First-principles data

| Crystal | Symmetry | Theory | Vibrational entropy (50 K) [J/(mol K)] | Vibrational entropy (100 K) [J/(mol K)] | Vibrational entropy (200 K) [J/(mol K)] | Vibrational entropy (298 K) [J/(mol K)] | Vibrational entropy (600 K) [J/(mol K)] | Vibrational entropy (1000 K) [J/(mol K)] |
|---|---|---|---|---|---|---|---|---|
| NaO₂Tl | R3̄m, No. 166 | r2SCAN | 9.2 | 30.8 | 72.8 | 105.6 | 170.4 | 220.4 |
| P₄Si₂Sr₃ | C2/c, No. 15 | r²SCAN+rVV10 | 24.3 | 81.0 | 183.6 | 259.2 | 406.8 | 518.4 |
| L12 NbRh₃ | - | r2SCAN | 6.8 | 34.8 | 88.0 | 124.4 | 192.0 | 242.4 |
| Sn2O(C4O4)·H2O | C2/m | r²SCAN+rVV10 | 32 | 87 | 181 | 253 | 420 | 568 |
| La₂OS₂ | Cmc2₁, No. 36 | r2SCAN | 15.0 | 49.5 | 111.0 | 154.5 | 237.5 | 300.5 |
| TiW3 | Immm | r2SCAN | 8.4 | 36.0 | 87.6 | 123.6 | 190.8 | 241.2 |
| B₄DyNi | I4/mmm, No. 139 | r2SCAN | 5.4 | 21.6 | 58.2 | 91.8 | 172.8 | 243.0 |
| LaCu3Ru4O12 | Im-3 | r2SCAN | 16 | 80 | 238 | 380 | 684 | 928 |
| Sr2NI | R-3m | r²SCAN+rVV10 | 19.2 | 56.0 | 110.4 | 146.4 | 214.0 | 264.4 |
| Ba5Al5Pb | P-6m2 | r2SCAN | 94 | 209 | 368 | 471 | 658 | 798 |
| Zr2FePdSb2 | I-42d | r2SCAN | 14.4 | 58.8 | 138.6 | 192.6 | 294.0 | 369.6 |
| YMgScSe4 | Imma | r²SCAN+rVV10 | 28.0 | 85.4 | 179.9 | 244.3 | 362.6 | 450.8 |
| Pr₂(C₂O₄)(HPO₃)₂·4H₂O | P1̄, No. 2 | r2SCAN | 51 | 150 | 333 | 483 | 822 | 1125 |
| CaPdSi | P21/c | r2SCAN | 9.3 | 31.2 | 69.3 | 95.7 | 146.1 | 183.9 |
| Ga₅Lu₃O₁₂ garnet | - | r2SCAN | 24 | 92 | 248 | 384 | 682 | 924 |
| δ-Ho₂O₇Si₂ | Pnma, No. 62 | r2SCAN | 13 | 48 | 126 | 194 | 345 | 475 |
| SbO(AsO4) | C2/c | r2SCAN | 7.7 | 29.4 | 79.8 | 123.9 | 222.6 | 305.9 |
| C₁₂H₈S₄ | P1̄, No. 2 | r²SCAN+rVV10 | 38 | 94 | 190 | 274 | 499 | 725 |
| V2P | Pnma | r2SCAN | 2.1 | 13.2 | 41.7 | 65.1 | 113.1 | 150.3 |
| Eu3GaO6 | Cmc21 | r2SCAN | 17 | 61 | 152 | 227 | 383 | 506 |
| Na2TiOS2 | P21/c | r2SCAN | 15.0 | 54.0 | 121.2 | 170.4 | 267.0 | 341.4 |
| WTeSe | C2/m | r²SCAN+rVV10 | 11.7 | 36.9 | 78.0 | 105.6 | 156.3 | 194.1 |
| Zr2Co2In | P4/mbm | r2SCAN | 14.0 | 55.5 | 124.5 | 170.5 | 255.5 | 318.5 |
| Ni2CrTi3(PO4)6 | R3 | r²SCAN+U | 25 | 119 | 346 | 551 | 1030 | 1447 |
| AgInSe₄Si | I4̄, No. 82 | r²SCAN+rVV10 | 50.4 | 114.1 | 207.2 | 270.2 | 387.1 | 475.3 |
| L12 Co₃V | - | r2SCAN | 4.4 | 25.6 | 73.6 | 108.4 | 175.2 | 225.6 |
| CoMn₂O₉Sr₄ | P1, No. 1 | r²SCAN+U | 26 | 96 | 238 | 355 | 602 | 797 |
| SmPd2Al3 | P6/mmm | r2SCAN | 18.6 | 63.6 | 139.8 | 193.2 | 293.4 | 368.4 |
| AlInO₆Ru | P3̄1c, No. 163 | r2SCAN | 6.3 | 29.7 | 90.0 | 147.6 | 278.1 | 387.0 |
| Na2CrTi2Se6 | P-1 | r2SCAN | 38 | 130 | 279 | 381 | 566 | 705 |
| BaS₆Sr₅ | C2/m, No. 12 | r²SCAN+rVV10 | 41 | 140 | 305 | 414 | 618 | 769 |
| BiZn2ScO6 | R3 | r2SCAN | 15 | 54 | 140 | 212 | 366 | 488 |